DFT results

When monoclinic NbTaBi2O8 (space group P2) is calculated with mBEEF, the conventional cell volume is 161.4 Å³ and the number of formula units Z is 1.

We ran optB88-vdW on trigonal Al3Hg3S3IBr2 (space group P31m) and found that its conventional cell volume is 343.1 Å³ and its number of atoms in the cell is 12.

We ran optB88-vdW on hexagonal Ti5Mg (space group P-6m2) and found that its conventional cell volume (Z = 1) is 106.6 Å³.

We ran r2SCAN on hexagonal W2V3B4C3 (space group P-6m2) and found that its conventional cell volume is 106.7 Å³ and its number of atoms in the cell is 12.